DFT results

compound; space group; case; functional; remark; result
marcasite-type ruthenium diphosphide; -; conduction-band electrons; r²SCAN + spin-orbit coupling; The undoped crystal's own electrons and holes change the coefficient by 10 μV/K or more up to 10¹⁸ per cm³ at 600 K and up to 10¹⁹ at 900 K, and the second set's often at heavier doping and lower temperature too. Those values, of which some even have their sign reversed, hang on the gap, and on giving electrons and holes the same relaxation time. r2SCAN usually makes a gap too narrow. HSE06 gives these bands a gap of 1.05 eV; "Seebeck coefficient at 900 K (doping 1e+18 per cm³) 38 μV/K; Seebeck coefficient at 900 K (doping 1e+19 per cm³) -285 μV/K; Seebeck coefficient at 900 K (doping 1e+20 per cm³) -283 μV/K; Seebeck coefficient at 900 K (doping 1e+21 per cm³) -124 μV/K"
Cs2Ni(SO4)2·6H2O; No. 14; -; r²SCAN+U; -; "field gradient Vzz (Cs) 3.20 ×10²¹ V/m²; field gradient's asymmetry (Cs) 0.87; quadrupole coupling size (Cs) 0.266 MHz; highest NQR line (Cs) 0.052 MHz; field gradient Vzz (Ni) -2.31 ×10²¹ V/m²; field gradient's asymmetry (Ni) 0.67"